DFT results

Crystal; Symmetry; System; Functional; Remark; Result
film of AgBr(110) (Fm-3m) on HfO2(110) (Pca21); -; -; r²SCAN+rVV10; -; "ideal work of separation (W_sep) 0.981 J/m2; shortest interfacial contact distance 2.13 Å; interfacial dipole energy 1.15 eV"
LaAlSe2; Cm; at 6 GPa; evGW0@r²SCAN; doubtful; calculated VBM–CBM gap 1.00 eV
Mg2HfPt3; P-3m1; -; DFT (r2SCAN); -; "absorption cross section per particle volume (C_abs/V) for a small sphere immersed in water, 400 to 700 nm 32 μm²/μm³; absorption cross section per particle volume (C_abs/V) for a small sphere immersed in water, 700 to 1350 nm 2.8 μm²/μm³"
Bi3AuSe2; Cmmm; -; hybrid DFT (HSE06); -; calculated VBM–CBM gap 0.00 eV
Sc2ZrPd3; P4/mmm; -; MACE-MPA-0 (machine-learned potential); -; E_form -0.79 eV/atom
BaTi8O16; P-1; -; r²SCAN+U and HSE06; -; "ε_∞ 5.48; ionic dielectric constant ε_ion 35.7; optical refractive index 2.34; optical birefringence 0.589; reflectance in the transparent region below the gap 0.161; electronic part of the polarisability (α_el) 43.9 Å³ per formula unit"
SrAu2InAl; P4/nmm; -; DFT (r2SCAN); -; maximum ρλ over the transport axes 32.6 ×10⁻¹⁶ Ω m²
Tl2CeSb2S6; C2/m; -; r²SCAN+rVV10; -; "electric field gradient V_zz at Tl -8.19 ×10²¹ V/m²; asymmetry parameter of the electric field gradient at Tl 0.18; electric field gradient V_zz at Sb -1.61 ×10²¹ V/m²; asymmetry parameter of the electric field gradient at Sb 0.39; Sb quadrupolar coupling magnitude 21.2 MHz; highest nuclear quadrupole resonance frequency of antimony 6.17 MHz"